With r2SCAN+SOC, we obtain for the cesium rubidium potassium bromide Cs₃RbK₄Br₈ in No. 166 a spin-splitting energy ΔE (VB) of 0.00 meV, a spin-splitting coefficient α_VB of 0.00 eV Å, a magnitude of the conduction-band spin splitting of 0.00 meV and a conduction band spin splitting parameter α_c of 0.00 eV Å.